Computed values

Calculations on Mg2 Zn17 (No. 166) with r2SCAN yield a ρ_calc of 6.66 g/cc, a decomposition energy ΔEd (compound minus competing phases) of 39 meV per atom, a cohesion energy of 1.51 eV/atom and a density of states at the Fermi level of 0.26 per eV per atom.
Calculations on the Bi2Te2Se bilayer with r²SCAN+rVV10 yield a layer-breathing force constant per unit area (Kz) of 34.0 GPa/nm, an interlayer shear stiffness of 15.4 GPa/nm and a gap between the layers' outermost nuclei of 3.10 Å.
With PBEsol, we obtain for BaAg2SnS4 (I222) (-3.6% uniaxial strain along [010]) a strain energy Es of 3.110 meV per atom and an applied uniaxial stress (σ > 0 for tension) of -1.157 GPa.
With r²SCAN+rVV10, we obtain for C12H14CuO7P2 (No. 15) a density of states effective mass of holes of 11 m0, an effective DOS Nv (T = 300 K) of 9.2e+20 cm⁻³ and a spacing between the uppermost valence band and the next one of like spin of 0.59 eV.
With PBEsol, we obtain for Al1 Ni9 Sn2 (No. 139) (I4/mmm site ordering, fraction of unlike pairs = 56%) an electronic density of states near the Fermi level (within about 0.4 eV) of 0.985 states/eV per atom, a spin polarization near the Fermi level of -6.50 %, a maximum local spin moment of 0.074 μ_B and a total-energy difference E − E(ordered P4/mmm) of 3.674 meV per atom.
With r2SCAN, we obtain for Sc3 Zn1 (No. 71) a CIE L* of 76, a CIE 1976 a* coordinate of -3, a b* value of 2 and a chroma C* of 4.
Calculations on CuNbMo2Se6 (P63/mcm) with r²SCAN+rVV10 yield a bulk modulus of 83 GPa.
With r²SCAN+SOC, we obtain for Ag2 Mn1 Pt5 (No. 139) a MAE per unit volume of 5.01 MJ/m³, an E_MAE of 3.9 meV per magnetic atom, an anisotropy field of 25 T, a dimensionless magnetic hardness (κ) of 5.03, a theoretical maximum energy product of 50 kJ/m³ and a spin magnetization of 0.50 T.